{"compound": "AsHfS23Sc7Sr4Zr4", "space_group": "P1, #1", "method": "r²SCAN+rVV10", "formation energy [eV/atom]": -2.1}
{"compound": "HfNb6Ta", "space_group": "Amm2, #38", "method": "DFT (r2SCAN)", "unscreened plasma frequency [eV]": 5.95, "RMS Fermi velocity [×10⁵ m/s]": 4.27, "ρ_0λ product [×10⁻¹⁶ Ω m²]": 6.71, "lowest plasma frequency ω_p [eV]": 5.49, "maximum Drude plasma frequency [eV]": 6.52, "figure of merit ρλ along the optimal transport axis [×10⁻¹⁶ Ω m²]": 5.44}
{"compound": "Ca2NiSi", "space_group": "R3m", "method": "r²SCAN+rVV10", "unscreened plasma frequency [eV]": 3.73, "RMS Fermi velocity [×10⁵ m/s]": 4.79, "ρ_0λ product [×10⁻¹⁶ Ω m²]": 19.2, "lowest plasma frequency ω_p [eV]": 2.22, "maximum Drude plasma frequency [eV]": 4.29, "figure of merit ρλ along the optimal transport axis [×10⁻¹⁶ Ω m²]": 15.4}
{"compound": "Fd-3m C(110) on R-3 Ba2BiSbO6(10-14)", "method": "r²SCAN+rVV10", "shortest interatomic distance across the interface [angstrom]": 1.37}
{"compound": "Al8SbAs7", "space_group": "F-43m", "system": "Sb on As's site, site 4b at 0.5 0.5 0.5, in the growth that favours it most", "method": "r²SCAN with HSE06 band edges", "charge-state 0 formation energy (E_F at the VB maximum) [eV]": 0.16}
{"compound": "Pd2TaTi", "space_group": "P4/mmm, #123", "method": "DFT (r2SCAN)", "Ti-3d N(E_F) per eV per Ti atom": 1.05, "Ta-5d N(E_F) per eV per Ta atom": 1.00, "Pd-4d N(E_F) per eV per Pd atom": 0.28}
{"compound": "InSiTe3", "space_group": "P-31m, #162", "method": "r²SCAN + SOC", "remark": "The undoped crystal's own electrons and holes change the coefficient by 10 μV/K or more up to 10¹⁸ per cm³ at 600 K and up to 10¹⁹ at 900 K, and the second set's often at heavier doping and lower temperature too. Those values, of which some even have their sign reversed, hang on the gap, and on giving electrons and holes the same relaxation time. r2SCAN usually makes a gap too narrow. HSE06 gives these bands a gap of 0.81 eV", "Seebeck coefficient at zero doping and T = 300 K [uV/K]": 30, "Seebeck coefficient at zero doping and T = 600 K [uV/K]": -99, "Seebeck coefficient at zero doping and T = 900 K [uV/K]": -134}
{"compound": "LaSb2Zr", "space_group": "R-3m, #166", "method": "r²SCAN+rVV10", "unscreened plasma frequency [eV]": 3.72, "RMS Fermi velocity [×10⁵ m/s]": 5.20, "ρ_0λ product [×10⁻¹⁶ Ω m²]": 19.5, "lowest plasma frequency ω_p [eV]": 3.64, "maximum Drude plasma frequency [eV]": 3.76, "figure of merit ρλ along the optimal transport axis [×10⁻¹⁶ Ω m²]": 19.1}
{"compound": "MgVRh", "space_group": "I4/mmm", "method": "DFT (r2SCAN)", "average Bader volume per Mg atom [Å^3]": 11.9, "average Bader volume per V atom [Å^3]": 10.9, "average Bader volume per Rh atom [Å^3]": 26.6}
{"compound": "IrBrCl2", "space_group": "C2/m", "method": "r²SCAN+rVV10", "formation energy relative to the convex hull [meV atom⁻¹]": 2, "cohesion energy [eV/atom]": 3.56, "mass density [g/cm³]": 6.08, "formation enthalpy with spin-orbit coupling [eV/atom]": -0.646}
{"compound": "NiSbAs", "space_group": "P2/m", "method": "DFT (r2SCAN)", "g(E_F) [per eV per atom]": 0.39}
{"compound": "O26Si4Sr3Ta6", "space_group": "P-62m, #189", "method": "DFT (r2SCAN)", "remark": "signs depend on the cell's orientation", "electronic part of the linear electro-optic coefficient r11 [pm/V]": -0.19}
{"compound": "GaO5ScSr2", "space_group": "Ima2, #46", "system": "evaluated at temperature T = 300 K", "method": "DFT (r2SCAN)", "frequency at 50% cumulative lattice thermal conductivity for 100 nm grains [cm-1]": 69, "frequency at 90% cumulative lattice thermal conductivity for 100 nm grains [cm-1]": 368}
{"compound": "MgO", "space_group": "Fm-3m", "system": "interstitial Cu", "method": "r²SCAN with HSE06 band edges", "remark": "further charges may be stable", "unpaired-electron count n_unp at a net charge of +2": 1, "unpaired-electron count n_unp at a net charge of +1": 0.00, "unpaired-electron count n_unp at a net charge of 0": 1}
{"compound": "trigonal BaSi2", "system": "+0.75% (10-10) biaxial strain", "method": "hybrid DFT (HSE06)", "lowest Γ-point phonon frequency excluding acoustic modes (imaginary reported as negative) [cm-1]": 136.6}
{"compound": "Bi2Mg2Sr", "space_group": "P-3m1, #164", "system": "Bi self-interstitial, optimal growth conditions for forming the defect", "method": "r²SCAN+rVV10 with HSE06 band edges", "charge-state +3 formation energy (E_F at the VB maximum) [eV]": 1.39, "charge-state +2 formation energy (E_F at the VB maximum) [eV]": 1.59, "charge-state +1 formation energy (E_F at the VB maximum) [eV]": 1.98, "charge-state -1 formation energy (E_F at the VB maximum) [eV]": 3.44, "charge-state -2 formation energy (E_F at the VB maximum) [eV]": 4.96, "charge-state -3 formation energy (E_F at the VB maximum) [eV]": 6.48}